{"formula": "cubic ordered Mg₀.₇₅Hg₀.₂₅Te", "sg": "P4̄3m", "xc": "r2SCAN+rVV10, harmonic", "ratio of the lowest phonon gap's upper edge to its lower (1 if there is no gap) by r2SCAN": 1.73, "zero-point energy by r2SCAN [meV per atom]": 26.3, "vibrational entropy at 298 K by r2SCAN [J/(mol K)]": 83.8}
{"formula": "orthorhombic B₆P", "sg": "Cmce", "xc": "r2SCAN, harmonic", "ratio of the lowest phonon gap's upper edge to its lower (1 if there is no gap) by r2SCAN": 1.02, "zero-point energy by r2SCAN [meV per atom]": 128.3, "vibrational entropy at 298 K by r2SCAN [J/(mol K)]": 42.7}
{"formula": "rhombohedral Fe₆CoGe", "sg": "R3̄m", "xc": "r2SCAN, harmonic", "ratio of the lowest phonon gap's upper edge to its lower (1 if there is no gap) by r2SCAN": 1, "zero-point energy by r2SCAN [meV per atom]": 40.3, "vibrational entropy at 298 K by r2SCAN [J/(mol K)]": 210.4}
{"formula": "Ni3Sn-type LaAl₃", "sg": "P6₃/mmc", "xc": "r2SCAN, harmonic", "ratio of the lowest phonon gap's upper edge to its lower (1 if there is no gap) by r2SCAN": 1.13, "zero-point energy by r2SCAN [meV per atom]": 37.5, "vibrational entropy at 298 K by r2SCAN [J/(mol K)]": 115.2}
{"formula": "rhombohedral La₂Ni₃Rh", "sg": "R3̄m", "xc": "r2SCAN, harmonic", "ratio of the lowest phonon gap's upper edge to its lower (1 if there is no gap) by r2SCAN": 1, "zero-point energy by r2SCAN [meV per atom]": 23.8, "vibrational entropy at 298 K by r2SCAN [J/(mol K)]": 238.8}
{"formula": "orthorhombic Ti₂CuGe₄", "sg": "Cmcm", "xc": "r2SCAN, harmonic", "ratio of the lowest phonon gap's upper edge to its lower (1 if there is no gap) by r2SCAN": 1, "zero-point energy by r2SCAN [meV per atom]": 34.4, "vibrational entropy at 298 K by r2SCAN [J/(mol K)]": 210.7}
{"formula": "wurtzite-derived BeSiN₂", "xc": "r2SCAN, harmonic", "ratio of the lowest phonon gap's upper edge to its lower (1 if there is no gap) by r2SCAN": 1, "zero-point energy by r2SCAN [meV per atom]": 117.5, "vibrational entropy at 298 K by r2SCAN [J/(mol K)]": 28.4}
{"formula": "trigonal Cs₂NbF₆", "sg": "P3̄m1", "xc": "harmonic phonons (r2SCAN, with PBEsol+U's Born charges)", "ratio of the lowest phonon gap's upper edge to its lower (1 if there is no gap) by r2SCAN": 1.15, "zero-point energy by r2SCAN [meV per atom]": 37.5, "vibrational entropy at 298 K by r2SCAN [J/(mol K)]": 318.6, "harmonic heat capacity at 298 K by r2SCAN [J/(mol K)]": 200.7}
{"formula": "tetragonal MoGeSi", "sg": "P4/nmm", "xc": "r2SCAN, harmonic", "ratio of the lowest phonon gap's upper edge to its lower (1 if there is no gap) by r2SCAN": 1, "zero-point energy by r2SCAN [meV per atom]": 48.0, "vibrational entropy at 298 K by r2SCAN [J/(mol K)]": 69.9}
{"formula": "cubic Ti₄Ge₃", "sg": "I4̄3d", "xc": "r2SCAN, harmonic", "ratio of the lowest phonon gap's upper edge to its lower (1 if there is no gap) by r2SCAN": 1.11, "zero-point energy by r2SCAN [meV per atom]": 37.9, "vibrational entropy at 298 K by r2SCAN [J/(mol K)]": 196.7}
{"formula": "orthorhombic WB", "sg": "Cmcm", "experimental value": "WB (tetragonal, I41/amd): standard entropy 33.1 J/(mol K) (298 K)", "xc": "r2SCAN, harmonic", "ratio of the lowest phonon gap's upper edge to its lower (1 if there is no gap) by r2SCAN": 1.85, "zero-point energy by r2SCAN [meV per atom]": 66.7, "vibrational entropy at 298 K by r2SCAN [J/(mol K)]": 42.4}
{"formula": "tetragonal Ba₃Ta₂O₇", "sg": "I4/mmm", "xc": "r2SCAN, harmonic", "ratio of the lowest phonon gap's upper edge to its lower (1 if there is no gap) by r2SCAN": 1.11, "zero-point energy by r2SCAN [meV per atom]": 52.6, "vibrational entropy at 298 K by r2SCAN [J/(mol K)]": 298}